{"compound": "cubic vanadium iridium antimonide (V6IrSb)", "space_group": "Pm-3", "method": "r2SCAN", "interband imaginary permittivity ε″ at 3 eV": 19, "interband imaginary permittivity ε″ at 5 eV": 10}
{"compound": "orthorhombic Y-Au-Al compound Y2Au3Al5", "space_group": "Ibam", "method": "r2SCAN", "interband imaginary permittivity ε″ at 3 eV": 15, "interband imaginary permittivity ε″ at 5 eV": 7.2}
{"compound": "orthorhombic Ba-Mg-In compound BaMg5In2", "space_group": "Immm", "method": "r2SCAN", "interband imaginary permittivity ε″ at 3 eV": 11, "interband imaginary permittivity ε″ at 5 eV": 2.0}
{"compound": "orthorhombic nickel zinc silicide (NiZnSi)", "space_group": "Pnma", "method": "r2SCAN", "interband imaginary permittivity ε″ at 3 eV": 17, "interband imaginary permittivity ε″ at 5 eV": 11}
{"compound": "hexagonal Sc-Zn-In compound Sc3Zn2In3", "space_group": "P-62m", "method": "r2SCAN", "interband imaginary permittivity ε″ at 3 eV": 14, "interband imaginary permittivity ε″ at 5 eV": 8.2}
{"compound": "LiTmSn", "space_group": "P63mc", "method": "r2SCAN", "interband imaginary permittivity ε″ at 0.5 eV": 16, "interband imaginary permittivity ε″ at 0.75 eV": 8.6, "interband imaginary permittivity ε″ at 1 eV": 14, "interband imaginary permittivity ε″ at 1.25 eV": 14, "interband imaginary permittivity ε″ at 1.5 eV": 18, "interband imaginary permittivity ε″ at 2 eV": 26}
{"compound": "TiCoRuZn", "space_group": "F-43m", "method": "r2SCAN", "interband imaginary permittivity ε″ at 3 eV": 28, "interband imaginary permittivity ε″ at 5 eV": 7.6}
{"compound": "tetragonal Sc-Fe-Co compound Sc4FeCo", "space_group": "P4/mmm", "method": "r2SCAN", "interband imaginary permittivity ε″ at 3 eV": 11, "interband imaginary permittivity ε″ at 5 eV": 7.1}
{"compound": "Ba2SbTe5", "space_group": "I4mm", "method": "r2SCAN+rVV10", "interband imaginary permittivity ε″ at 3 eV": 5.1, "interband imaginary permittivity ε″ at 5 eV": 9.3}
{"compound": "orthorhombic Y-Ag-Al compound Y3Ag4Al4", "space_group": "Immm", "method": "r2SCAN", "interband imaginary permittivity ε″ at 0.5 eV": 78, "interband imaginary permittivity ε″ at 0.75 eV": 41, "interband imaginary permittivity ε″ at 1 eV": 31, "interband imaginary permittivity ε″ at 1.25 eV": 24, "interband imaginary permittivity ε″ at 1.5 eV": 18, "interband imaginary permittivity ε″ at 2 eV": 10}
{"compound": "tetragonal copper indium selenide (Cu3InSe4)", "space_group": "I-42m", "method": "r2SCAN", "interband imaginary permittivity ε″ at 0.5 eV": 20, "interband imaginary permittivity ε″ at 0.75 eV": 23, "interband imaginary permittivity ε″ at 1 eV": 7.6, "interband imaginary permittivity ε″ at 1.25 eV": 3.3, "interband imaginary permittivity ε″ at 1.5 eV": 1.2, "interband imaginary permittivity ε″ at 2 eV": 0.52}
{"compound": "monoclinic La6As3TeS2", "space_group": "C2/m", "method": "r2SCAN+rVV10", "interband imaginary permittivity ε″ at 0.5 eV": 5.6, "interband imaginary permittivity ε″ at 0.75 eV": 1.7, "interband imaginary permittivity ε″ at 1 eV": 0.77, "interband imaginary permittivity ε″ at 1.25 eV": 0.48, "interband imaginary permittivity ε″ at 1.5 eV": 0.37, "interband imaginary permittivity ε″ at 2 eV": 1.4}
{"compound": "Cu7Ag", "space_group": "P4/mmm", "method": "r2SCAN", "interband imaginary permittivity ε″ at 3 eV": 6.5, "interband imaginary permittivity ε″ at 5 eV": 6.3}
{"compound": "Pd8ZnAl2", "space_group": "C2/m", "method": "r2SCAN", "interband imaginary permittivity ε″ at 0.5 eV": 60, "interband imaginary permittivity ε″ at 0.75 eV": 33, "interband imaginary permittivity ε″ at 1 eV": 30, "interband imaginary permittivity ε″ at 1.25 eV": 29, "interband imaginary permittivity ε″ at 1.5 eV": 23, "interband imaginary permittivity ε″ at 2 eV": 17}
{"compound": "tetragonal vanadium rhodium hydride (VRhH)", "space_group": "P4/mmm", "method": "r2SCAN", "interband imaginary permittivity ε″ at 3 eV": 19, "interband imaginary permittivity ε″ at 5 eV": 7.1}
{"compound": "tetragonal BaRh2GeP", "space_group": "I4mm", "method": "r2SCAN", "interband imaginary permittivity ε″ at 0.5 eV": 25, "interband imaginary permittivity ε″ at 0.75 eV": 17, "interband imaginary permittivity ε″ at 1 eV": 17, "interband imaginary permittivity ε″ at 1.25 eV": 17, "interband imaginary permittivity ε″ at 1.5 eV": 15, "interband imaginary permittivity ε″ at 2 eV": 14}